First-principles data

c-Hf$_{3}$N$_{4}$ by DFT-r2SCAN -> cell volume 301.8 Å³, number of atoms in the cell 28
LaAu$_{2}$ZnCd (space group #22) by r2SCAN+D3(BJ)-ATM -> unit-cell volume (Z = 4) 438.7 Å³
GaBAl6N8 (space group Pm) by DFT-PBEsol -> unit-cell volume (Z = 1) 159.9 Å³, volume per atom 9.997 Å³
InAlN$_{2}$ (space group #166) by PET-OMat-S (machine-learned potential) -> conventional cell volume (hexagonal axes) 128.4 Å³, number of atoms in the cell 12
Co$_{3}$Al$_{4}$ (space group #12) by DFT-PBEsol -> unit cell volume (14 atoms) 192.7 Å³
YGaAl$_{2}$N$_{4}$ (space group #156) by rSCAN -> conventional cell volume 99.53 Å³, number of atoms in the cell 8
InGa$_{4}$AlN$_{6}$ (space group #8) by GFN1-xTB (tight binding) -> unit cell volume (Z = 2) 323.8 Å³
AlNbO$_{4}$ (space group #4) by DFT-r2SCAN -> unit cell volume 117.7 Å³, number of atoms in the cell 12
Mo$_{2}$Se$_{3}$Te (space group #156) by DFT (LDA) -> unit cell volume 124.0 Å³, number of atoms in the cell 6, volume per atom 20.67 Å³
Sc2MgSeSTe2 (space group P1) by DFT-PBEsol -> conventional cell volume (7 atoms) 217.0 Å³, volume per atom 31.01 Å³
CaAgSn (space group P-6m2) by DFT-r2SCAN -> cell volume (Z = 3) 221.0 Å³, volume per atom 24.55 Å³
1T-Nb$_{2}$CS$_{2}$ by rev-vdW-DF2 -> volume of the unit cell (Z = 1) 79.65 Å³
NiAs-type IrSn by MS1 -> conventional cell volume (Z = 2) 76.28 Å³
xenotime TmPO$_{4}$ by revPBE -> unit cell volume (24 atoms) 290.9 Å³
Sc$_{2}$Co$_{5}$B$_{4}$ (space group #69) by DFT-r2SCAN -> volume of the conventional unit cell 454.5 Å³, number of atoms in the cell 44, volume per atom 10.33 Å³
In$_{2}$WN$_{4}$ (space group #82) by DFT-r2SCAN -> conventional cell volume (14 atoms) 230.6 Å³